[derived from G0W0 from r2SCAN] RbTiIO6 (space group P312, no. 149): theoretical electronic energy gap Eg in the G0W0 approximation = 4.50 eV
[G0W0 from r2SCAN] Tl(BF4)F2 (space group P2_1/c, no. 14): theoretical electronic energy gap Eg in the G0W0 approximation = 5.05 eV